YFe4Al8 (I4/mmm), (110) surface, ending in 2 Al over 2 Al and 2 Fe / r2SCAN / work function Φ 4.06 eV
rhombohedral Ti2CO(0001) surface (R3m, no. 160), O termination above Ti / r2SCAN / work function Φ 6.29 eV
orthorhombic Co3Pt5(010) surface (Cmmm, no. 65), Co2Pt2 termination above CoPt3 / r2SCAN / work function Φ 5.06 eV